Computed values

Task: estimate the HSE06 + spin-orbit coupling result for hole carriers in MgTiF6 (magnesium titanium fluoride) (R-3, No. 148) (remark: The holes are so heavy that they may hop rather than move in bands, which the calculation assumes).
Answer: S at carrier concentration 1e+18 cm⁻³ and T = 600 K 893 uV/K, S at carrier concentration 1e+19 cm⁻³ and T = 600 K 695 uV/K, S at carrier concentration 1e+20 cm⁻³ and T = 600 K 497 uV/K and S at carrier concentration 1e+21 cm⁻³ and T = 600 K 298 uV/K

Q: What does r²SCAN + spin-orbit coupling give for electrons as charge carriers in Bi3InTe6 (bismuth indium telluride) (R3m, No. 160) (remark: The undoped crystal's own electrons and holes change the coefficient by 10 μV/K or more up to 10¹⁹ per cm³ at 300 K, up to 10¹⁹ at 600 K and up to 10²⁰ at 900 K, and the second set's often at heavier doping and lower temperature too. Those values hang on the gap, and on giving electrons and holes the same relaxation time. r2SCAN usually makes a gap too narrow. HSE06 gives these bands a gap of 0.03 eV)?
A: The S at carrier concentration 1e+18 cm⁻³ and T = 600 K is -68 uV/K, the S at carrier concentration 1e+19 cm⁻³ and T = 600 K is -100 uV/K and the S at carrier concentration 1e+20 cm⁻³ and T = 600 K is -123 uV/K.